Within HSE06, a pair made of substitutional yttrium on the zirconium site and an interstitial fluorine atom (Y_Zr–F_i) in monoclinic zirconia (P21/c) (remark: Y_Zr–F_i(0) can rearrange into a lower defect; the host may rearrange around Y_Zr–F_i(0); Y_Zr–F_i can rearrange into a lower defect; shallow levels aren't counted) is found to have an upper limit of the stable charge-state range of 0 e.
Within HSE06, a pair made of substitutional germanium on the gallium site and substitutional titanium on the gallium site (Ge_Ga–Ti_Ga) in monoclinic gallium oxide (remark: shallow levels aren't counted) is found to have an upper limit of the stable charge-state range of 2 e and a most negative stable charge state of 1 e.